Computed values

[TM] MgAl4O7 (C2/c), neutral Al interstitial, 48-atom cell, from the pure elements (remark: doubtful: it includes the strain energy of another functional's geometry): formation enthalpy = 4.4 eV
[DFT-r2SCAN] antiperovskite Mn3SnN (210) surface (No. 221): γ_surf = 1.1 J/m2
[r²SCAN+U] monoclinic KFeCr2O7(O2) (No. 11): b-axis hole mass mh,b = 1.5 m_e
[r²SCAN+rVV10] P6/mmm YB2(10-11) on P63/mmc Mg(0001): W_sep = 1.44 J/m2, shortest interatomic distance across the interface = 2.52 angstrom, contact potential difference = -0.589 eV
[DFT-PBEsol] MnCuPt8 (P4/m) (remark: not the ground state): ΔH_mix relative to CuPt4 (I4/m) and MnPt4 (I4/m) = -7.507 meV/atom, νH = 0.364, aggregate compressional wave velocity VP = 4.304 km s⁻¹, transverse acoustic velocity vT in polycrystalline form = 1.992 km s⁻¹, elastic Debye temperature θD = 273.7 K
[DFT-HSE06] Ba2Al2O5 (Imma), Ti on Al's site, site 4a at 0 0 0 (remark: The perfect crystal gains by a distortion that a defect or a carrier set off in another calculation, so it is probably unstable at 0 K, and these numbers are for the undistorted form): trap level Et − Ev (0/+1) = 2.81 eV, donor ionization energy (0/+1) = 1.35 eV, acceptor ionization energy (-1/0) = 4.04 eV, trap depth Ec − Et (-1/0) = 0.12 eV
[DFT-r2SCAN] Y4SnTe4 (C2/m): shortest center-to-vertex distance in the Y coordination polyhedron = 3.058 angstrom, maximum first-shell bond length around yttrium = 3.147 angstrom
[TPSSh] monoclinic CdHg3ZnS5 (No. 8), Hg_i^0, cell size N_atoms = 30: calculated maximum bandgap in the neighbourhood of the Fermi energy = 0.756 eV, calculated ε(lowest unoccupied) − ε(highest occupied) = 0.756 eV